r2SCAN meta-GGA run on Ca4RhPd in C2/c finished: shear modulus = 15.5 GPa, Young's modulus E = 40.6 GPa, lateral contraction ratio ν = 0.31, density = 3.72 g cm⁻³, bulk modulus of elasticity = 35.8 GPa, universal anisotropy factor AU = 1.6
r2SCAN meta-GGA run on NaCuAl2S4 in Pmn2_1 finished: shear modulus = 22 GPa, Young's modulus E = 59 GPa
r2SCAN+rVV10 run on C18H10F2N2O4 in P-1 finished: shear modulus = 5.1 GPa, Young's modulus E = 13.5 GPa, lateral contraction ratio ν = 0.33, density = 1.65 g cm⁻³, bulk modulus of elasticity = 10.8 GPa, universal anisotropy factor AU = 11
r2SCAN meta-GGA run on CaPt(BO3)2 in R-3 finished: shear modulus = 60.1 GPa, Young's modulus E = 158 GPa, lateral contraction ratio ν = 0.31, density = 5.51 g cm⁻³, bulk modulus of elasticity = 131 GPa, universal anisotropy factor AU = 1.5
r2SCAN meta-GGA run on Sc3RuPt2Ge3 in Amm2 finished: shear modulus = 75.7 GPa, Young's modulus E = 196 GPa, lateral contraction ratio ν = 0.29, density = 9.30 g cm⁻³, bulk modulus of elasticity = 157 GPa, universal anisotropy factor AU = 0.09
r2SCAN+rVV10 run on Ca2IrB in R3m finished: shear modulus = 19.3 GPa, Young's modulus E = 52.2 GPa, lateral contraction ratio ν = 0.35, density = 5.26 g cm⁻³, bulk modulus of elasticity = 56.0 GPa, universal anisotropy factor AU = 4.4
r2SCAN meta-GGA run on Cr2TiSe4 in Cm finished: shear modulus = 36 GPa, Young's modulus E = 91 GPa
r2SCAN meta-GGA run on cubic K2Sn2O3 finished: shear modulus = 19 GPa, Young's modulus E = 46 GPa
r2SCAN meta-GGA run on Ti5C4O in Immm finished: shear modulus = 192 GPa, Young's modulus E = 460 GPa, lateral contraction ratio ν = 0.20, density = 5.01 g cm⁻³, bulk modulus of elasticity = 255 GPa, universal anisotropy factor AU = 0.01
r2SCAN meta-GGA run on Sr4Au in Pm-3m finished: shear modulus = 10.8 GPa, Young's modulus E = 27.2 GPa, lateral contraction ratio ν = 0.27, density = 3.80 g cm⁻³, bulk modulus of elasticity = 19.3 GPa, universal anisotropy factor AU = 0.16
r2SCAN meta-GGA run on Pd2Cu2Zn3 in C2/m finished: shear modulus = 36.6 GPa, Young's modulus E = 101 GPa, lateral contraction ratio ν = 0.39, density = 9.59 g cm⁻³, bulk modulus of elasticity = 148 GPa, universal anisotropy factor AU = 10
r2SCAN meta-GGA run on Fe2Co3 in R-3m finished: shear modulus = 117 GPa, Young's modulus E = 294 GPa, lateral contraction ratio ν = 0.25, density = 8.47 g cm⁻³, bulk modulus of elasticity = 199 GPa, universal anisotropy factor AU = 0.54
r2SCAN meta-GGA run on Hg2Cd2ZnTe5 in C2 finished: shear modulus = 16 GPa, Young's modulus E = 42 GPa
r2SCAN meta-GGA run on V3GaC in Cmcm finished: shear modulus = 93.0 GPa, Young's modulus E = 241 GPa, lateral contraction ratio ν = 0.29, density = 6.49 g cm⁻³, bulk modulus of elasticity = 192 GPa, universal anisotropy factor AU = 0.76
r2SCAN meta-GGA run on Y2NiSn3 in Cm finished: shear modulus = 32.4 GPa, Young's modulus E = 85.3 GPa, lateral contraction ratio ν = 0.32, density = 7.06 g cm⁻³, bulk modulus of elasticity = 77.7 GPa, universal anisotropy factor AU = 1.2
r2SCAN+rVV10 run on Bi7Mg5Te16 in R3m finished: shear modulus = 17 GPa, Young's modulus E = 44 GPa